Q: What does r2SCAN+rVV10 give for Ni3AuO (Pm-3m)?
A: The formation enthalpy is -0.28 eV atom⁻¹.

Q: What does MACE-MPA-0 (machine-learned potential) give for Ag1 Ca1 La1 Se3 (P2$_1$/m, #11)?
A: The formation enthalpy is -1.51 eV atom⁻¹.

Q: What does LDA give for NiAs-type VS (P63/mmc)?
A: The formation enthalpy is -1.15 eV atom⁻¹.
In the lab, it shows a formation enthalpy of -188 kJ/mol, or -0.974 eV/atom (B8, 298 K).

Q: What does r²SCAN give for Ca2Au3ZnGe4 (P-4m2)?
A: The formation enthalpy is -0.46 eV atom⁻¹.

Task: estimate the r²SCAN result for Al1 Mg2 O6 Sb1 (R3, #146).
Answer: formation enthalpy -2.62 eV atom⁻¹

Q: What does r²SCAN give for B4 W1 (P6$_3$/mmc, #194)?
A: The formation enthalpy is -0.24 eV atom⁻¹.

Q: What does AM05 give for Ag1 Cu4 (I4/m, #87)?
A: The formation enthalpy is 0.07 eV atom⁻¹.

Q: What does r2SCAN+rVV10 give for Br3 Ho1 (C2/m, #12)?
A: The formation enthalpy is -2.13 eV atom⁻¹.
In the lab, Br3 Ho1 (R-3) shows a formation enthalpy of -840.9 kJ/mol (298 K).

Task: estimate the r²SCAN result for P6 Y5 Zr1 (C2/m, #12).
Answer: formation enthalpy -1.81 eV atom⁻¹

Task: estimate the r2SCAN+rVV10 result for Mg2ZnCu2O5 (Imm2).
Answer: formation enthalpy -1.65 eV atom⁻¹

Task: estimate the r²SCAN result for B2 Fe1 Rh5 Y2 (P4/mbm, #127).
Answer: formation enthalpy -0.71 eV atom⁻¹

Q: What does r2SCAN+U+rVV10 give for Cl3 Cs2 F1 V1 (Immm, #71)?
A: The formation enthalpy is -2.27 eV atom⁻¹.